DFT results

crystal	method	remark	result
BaSe(100)/AgSbF6(100) heterostructure	r2SCAN+rVV10 with HSE06 band edges	-	VBO (film − the substrate) 2.58 eV; CBO (film − the substrate) 1.91 eV
ScAlO3(100)/Ba2OTe(001) heterostructure	r2SCAN+rVV10 with HSE06 band edges	-	VBO (film − the substrate) -3.00 eV; CBO (film − the substrate) 1.12 eV
La3TaO7(100)/TiO2(112) [I4_1/amd] heterostructure	r2SCAN+rVV10 with HSE06 band edges	-	VBO (film − the substrate) 2.82 eV; CBO (film − the substrate) 4.15 eV
NaErS2(0001)/CuInS2(101) heterostructure	r2SCAN+rVV10 with HSE06 band edges	4f levels left out	VBO (film − the substrate) 1.17 eV; CBO (film − the substrate) 3.12 eV
YScO3(001)/ZnSe(110) heterostructure	r2SCAN+rVV10 with HSE06 band edges	-	VBO (film − the substrate) -1.38 eV; CBO (film − the substrate) 2.58 eV
CdZnTe2(100) [zincblende (110)]/NdRhO3(100) heterostructure	r2SCAN+rVV10 with HSE06 band edges	4f levels left out	VBO (film − the substrate) 0.430 eV; CBO (film − the substrate) -0.303 eV
SiGe(110)/KZnF3(110) heterostructure	r2SCAN+rVV10 with HSE06 band edges	-	VBO (film − the substrate) 4.43 eV; CBO (film − the substrate) -0.939 eV
KBiS2(10-14)/WSe2(0001) heterostructure	r2SCAN+rVV10 with HSE06 band edges	-	VBO (film − the substrate) -0.10 eV
Pnma LaLuO3(001) on Pm-3m BaSnO3(110), fit 2	r2SCAN+rVV10 with HSE06 band edges	-	VBO (film − the substrate) 0.687 eV; CBO (film − the substrate) 4.66 eV
BaZrO3(110)/BaCeO3(001) heterostructure	r2SCAN+rVV10 with HSE06 band edges	-	VBO (film − the substrate) -0.441 eV; CBO (film − the substrate) 0.340 eV
ZnSe(110)/cubic ZnS(110) heterostructure	r2SCAN+rVV10 with HSE06 band edges	-	VBO (film − the substrate) 0.70 eV; CBO (film − the substrate) -0.36 eV
SrSiO3(100)/Ba2HfS4(001) heterostructure, lattice match 2	r2SCAN+rVV10 with HSE06 band edges	-	VBO (film − the substrate) -2.35 eV; CBO (film − the substrate) 2.49 eV
AlGaAs2(112) [zincblende (110)]/LaGaO3(100) heterostructure	r2SCAN+rVV10 with HSE06 band edges	-	VBO (film − the substrate) 3.89 eV; CBO (film − the substrate) 0.133 eV
P-4m2 AlInP2(001) [zincblende (100)] on C2/m Al2O3(100)	r2SCAN+rVV10 with HSE06 band edges	-	VBO (film − the substrate) 3.20 eV; CBO (film − the substrate) -1.25 eV
LiF(100)/ZnCl2(010) heterostructure	r2SCAN+rVV10 with HSE06 band edges	-	VBO (film − the substrate) -2.17 eV; CBO (film − the substrate) 4.11 eV
NaCl(100)/Nd2O2Te(101) heterostructure, lattice match 2	r2SCAN+rVV10 with HSE06 band edges	4f levels left out	VBO (film − the substrate) -3.29 eV; CBO (film − the substrate) 1.22 eV
TiO2(100) [P4_2/mnm]/Zn2V2O7(111) heterostructure	r2SCAN+rVV10 with HSE06 band edges	-	VBO (film − the substrate) 0.371 eV; CBO (film − the substrate) 0.294 eV
P63/mmc BN(0001) on P-3m1 Pd3P2S8(0001)	r2SCAN+rVV10 with HSE06 band edges	-	VBO (film − the substrate) -0.168 eV; CBO (film − the substrate) 2.83 eV
Pnma LaCrO3(100) on F-43m ZnSe(110)	r2SCAN+rVV10 with HSE06 band edges	-	VBO (film − the substrate) -1.50 eV; CBO (film − the substrate) 0.57 eV
WS2(0001)/KI(100) heterostructure	r2SCAN+rVV10 with HSE06 band edges	-	VBO (film − the substrate) 0.68 eV; CBO (film − the substrate) -2.53 eV
CdP2(100)/Si(110) heterostructure	r2SCAN+rVV10 with HSE06 band edges	-	VBO (film − the substrate) -0.591 eV; CBO (film − the substrate) 0.410 eV
MgF2(110)/AlGaN2(010) [wurtzite (10-10)] heterostructure	r2SCAN+rVV10 with HSE06 band edges	-	VBO (film − the substrate) -3.64 eV; CBO (film − the substrate) 1.60 eV
Pn-3m Cu2O(110) on Fm-3m MgO(100)	r2SCAN+rVV10 with HSE06 band edges	-	VBO (film − the substrate) 1.78 eV; CBO (film − the substrate) -2.96 eV
P63mc GaN(11-20) on Pnma LaInO3(110)	r2SCAN+rVV10 with HSE06 band edges	-	VBO (film − the substrate) 1.40 eV; CBO (film − the substrate) 0.25 eV